DFT results

At the r²SCAN level, the (101) surface of BaZnAsF (P4/nmm) (ending in As over ZnF) shows a half the trace of the surface stress tensor (tensile positive) of 0.7 N/m.